DFT results

Q: What does r²SCAN give for BaBe2TiO5 [R3m, no. 160]?
A: The unit-cell volume (hexagonal axes, Z = 6) is 580.0 Å³ and the volume per atom is 10.74 Å³.

Q: What does r²SCAN give for Zr2WC3 [C2/m, no. 12]?
A: The unit-cell volume (24 atoms) is 286.8 Å³ and the volume per atom is 11.95 Å³.